According to HSE06+SOC, electrons as charge carriers in LaNbO₆Te (P1̄) (remark: The electrons are so heavy that they may hop rather than move in bands, which the calculation assumes) has a Seebeck coefficient at 900 K and a carrier concentration of 1e+18 cm⁻³ of -792 μV K⁻¹, a Seebeck coefficient at 900 K and a carrier concentration of 1e+19 cm⁻³ of -593 μV K⁻¹, a Seebeck coefficient at 900 K and a carrier concentration of 1e+20 cm⁻³ of -395 μV K⁻¹ and a Seebeck coefficient at 900 K and a carrier concentration of 1e+21 cm⁻³ of -197 μV K⁻¹.